First-principles data

Formula & Symmetry & Method & Result \\
\hline
TbB$_{12}$ & Fm$\bar{3}$m & PET-OMat-S (machine-learned potential) & cell volume (52 atoms) 421.6 Å³; volume per atom 8.107 Å³ \\
Ge$_{3}$Sn$_{8}$C$_{3}$ & Cm & PBE+D3(BJ) & unit-cell volume 672.0 Å³; number of formula units Z 2 \\